1. PbBiO2Br (lead bismuth oxybromide) (Cmcm, no. 63): HSE calculated smallest direct band-gap energy Eg,dir 3.15 eV [measured: PbBiO2Br (I4/mmm): band gap = 2.47 eV]
2. VTiO4 (Cmmm): GGA-PBE cell volume per atom 10 Å³ per atom